C3Cl2Hf2Sc2 (space group P-3m1) by r2SCAN => net moment 0.00 μB/formula unit
Zr4P3Te (space group P-6m2) by PBEsol => total spin moment 0.00 μB/formula unit
C2SSnV4 (space group P-6m2) by r2SCAN => total magnetic moment per formula unit 0.00 μB
Te4Zr3 (space group P-3m1) by r2SCAN+D4 => total magnetic moment 0.00 μB/formula unit
BaI6Pb2 (space group P-31m) by r2SCAN+rVV10 => magnetic moment 0.00 μB/formula unit
CuGaTi2 (space group P4/mmm) by r2SCAN => net moment 0.00 μB/formula unit
F6MnV (space group R-3) by HSE06 (remark: doubtful: it relaxed to a cell whose proportions differ from the given one's by over 8%; other calculations of this phase find no net moment) => net magnetic moment 6.0 μB per formula unit
monoclinic CrF3K by PBE => magnetic moment 0.00 μB per formula unit
CdMnTe2 (space group P3m1) by PBE+U (remark: not the ground state) => magnetic moment 5.0 μB/formula unit
Be2Si (space group Fm-3m) by r2SCAN => net magnetic moment 0.00 μB per formula unit
K2Ni3Si5O14 (space group P-1) by r2SCAN (remark: another spin order may be lower) => total spin moment 6.0 μB per formula unit
Fe3MnNb2 (space group P6_3/mmc) by r2SCAN => magnetic moment 2.13 μB per formula unit
MnPt10 (space group C2/m) by r2SCAN (remark: another spin order may be lower) => magnetic moment 5.24 μB per formula unit
Ag2Au5Mn (space group I4/mmm) by WC (remark: other calculations of this phase find no net moment) => total magnetic moment per formula unit 4.34 μB
BrHOSn (space group Pnma) by r2SCAN+rVV10 => net magnetic moment 0.00 μB per formula unit
B-O5Ta2 by r2SCAN+rVV10 => net moment per formula unit 0.00 μB
CdNi3 (space group I4/mmm) by r2SCAN+SOC (remark: another spin order may be lower) => magnetic moment 1.50 μB/formula unit
O6Rh2SnZn (space group Pca2_1) by r2SCAN+rVV10 => magnetic moment 0.00 μB per formula unit
BrCrO (space group Pmmn) by rev-vdW-DF2 => net magnetic moment 3.0 μB per formula unit
RbKNaCuF6 (space group F-43m) by r2SCAN+SOC (remark: another spin order may be lower) => net moment per formula unit 2.00 μB
Pr2Co2Al (space group C2/c) by PBE (remark: 4f moments left out) => total magnetic moment 0.00 μB/formula unit
BiClO4Pb2 (space group P4mm) by HSE06+D3 => magnetic moment 0.00 μB/formula unit
Y2GeI2 (space group P-3m1) by r2SCAN+D4 => total magnetic moment 0.00 μB/formula unit
Sr24Sb7(BO3)8As (space group P-3m1) by r2SCANh => total spin moment per formula unit 0.00 μB